Computed values

PaThCo2O8 (I-4m2, tetragonal)
functional: r2SCAN+U
me* (∥ ab): 19 m₀
electron effective mass along the c axis: 20 m₀

YPm2Si2 (P4/mbm, tetragonal), (310) surface
functional: DFT-r2SCAN
specific surface energy: 1.2 J/m²

high-temperature BaGeO3(001)/rhombohedral IrF3(11-20) junction
functional: r2SCAN+rVV10 with HSE06 band edges
valence band offset (BaGeO3 relative to IrF3): -2.83 eV
conduction band offset (BaGeO3 relative to IrF3): -0.55 eV

PbBe2SiP4 (I-4, tetragonal)
functional: SG4
E_form: -0.1 eV per atom

RhRbCsF6 (P3m1, trigonal)
functional: DFT-r2SCAN
Néel temperature: 3.3 K
mean-field critical temperature: 6.6 K
Weiss temperature: -4.3 K
width of the magnon spectrum: 3.7 meV
maximum spin-wave velocity: 2.1 km s⁻¹
lowest magnon velocity: 0.80 km s⁻¹

Al5Mn2Ti (I4/mmm, tetragonal)
functional: DFT-r2SCAN
bulk modulus B: 112 GPa

GaMgBa6 (I4/mmm, tetragonal)
functional: DFT-r2SCAN
avg. Bader charge (Ba): 0.50 e
avg. Bader charge (Mg): -1.08 e
avg. Bader charge (Ga): -1.79 e

Ca3SeC3 (P-6m2, hexagonal)
functional: DFT-PBEsol
mean atomic volume: 19 Å³/atom